Calculated properties

1. AuCs (Pnma): r2SCAN+rVV10 unit cell volume 305.0 Å³, number of atoms in the cell 8, volume per atom 38.13 Å³
2. TaSr2O3N (Immm): HSE06 hybrid DFT unit cell volume (Z = 2) 204.7 Å³
3. Al2ScN3 (I-4m2): PET-OMat-S (machine-learned potential) unit cell volume (Z = 2) 143.0 Å³
4. GaAgI2Br2 (P1): r2SCAN+rVV10 unit cell volume 209.3 Å³, number of formula units Z 1
5. Zn3Cd2S4Se (I-4m2): GGA-PBEsol unit cell volume (20 atoms) 437.1 Å³
6. CaCu5-type Ni5La (P6/mmm): GGA-PBE unit cell volume (6 atoms) 86.22 Å³
7. SrPbF2I2 (R-3m): PET-MAD-S 1.6+D3(BJ) (machine-learned potential) unit cell volume (hexagonal axes) 515.6 Å³, number of atoms in the cell 18, volume per atom 28.64 Å³
8. AlPO4 (P21): SevenNet-0 (machine-learned potential) unit cell volume (Z = 2) 195.3 Å³
9. HfYLaSe5 (P21/c): r2SCAN+rVV10 unit cell volume (Z = 4) 762.9 Å³
10. GaAl5 (P-6m2): r2SCAN meta-GGA unit cell volume 97.40 Å³, number of atoms in the cell 6
11. MgZnGa (P-6m2): r2SCAN meta-GGA unit cell volume 105.1 Å³, number of atoms in the cell 6, volume per atom 17.51 Å³
12. Mn2Nb (Fd-3m): r2SCAN meta-GGA unit cell volume (Z = 8) 352.6 Å³
13. Tl2CrI6O18 (R-3): PBE+U unit cell volume (hexagonal axes) 1357 Å³, number of formula units Z 3
14. SnCuOF7 (P-1): r2SCAN+rVV10 unit cell volume 503.6 Å³, number of formula units Z 4
15. Ba2SnSb3 (Pnma): r2SCAN+rVV10 unit cell volume 858.0 Å³, number of formula units Z 4, volume per atom 35.75 Å³
16. Hg3S2Se (Cmc21): r2SCAN meta-GGA unit cell volume (Z = 4) 652.3 Å³, volume per atom 27.18 Å³